First-principles data

* Ag3Cu (I4/mmm, tetragonal): r²SCAN cell volume 127.1 Å³, number of atoms in the cell 8, volume per atom 15.89 Å³
* Ca4GeTe5 (I4, tetragonal): HSE06 conventional cell volume 634.5 Å³, number of atoms in the cell 20
* GeNi3S5 (Pbca, orthorhombic): r²SCAN+rVV10 conventional cell volume 1164 Å³, number of atoms in the cell 72, volume per atom 16.16 Å³
* lithiophilite (LMP): PBE0 volume of the conventional unit cell (Z = 4) 301.8 Å³
* Cu2MgO8P2 (P1, triclinic): r²SCAN+U+rVV10 unit cell volume 139.8 Å³, number of atoms in the cell 13
* Al3NbScZr (R3m, rhombohedral): r²SCAN unit cell volume (hexagonal axes, Z = 3) 339.5 Å³
* Al2As4Sr3 (C2/m, monoclinic): HSE06 unit cell volume (Z = 2) 497.3 Å³
* Cs2ZnS2O6 (R-3m): PBE (remark: doubtful: it relaxed to a cell whose proportions differ from the given one's by over 8%) volume of the unit cell (hexagonal axes, 33 atoms) 620.4 Å³